First-principles data

crystal	symmetry	method	ν of the strongest IR band [cm-1]	absolute infrared intensity of the most intense band [km/mol]	infrared intensity sum [km/mol]	largest ωLO among the polar modes [cm-1]
TiLu2O5	Pnma	r2SCAN	320	1871	10118	806
Ti(SeO3)2	P21/c	r2SCAN	626	2293	13930	913
Sn2HfBa3O9	P-3m1	r2SCAN	259	3678	13552	739
Ba2ZnIrO6	Fm-3m	r²SCAN and HSE06	572	4589	10021	690
AlMgON	Pca21	r2SCAN	706	557	3081	879
Al10Si2O19	Pm	r2SCAN	480	1120	22311	1110
laurionite-type lead hydroxyiodide	-	r2SCAN	614	390	1694	3724
MgNa4Ge2Se6	C2	r2SCAN	189	331	2611	323
SnInAgTe4	I-4	r²SCAN+rVV10 and r²SCAN	167	246	735	195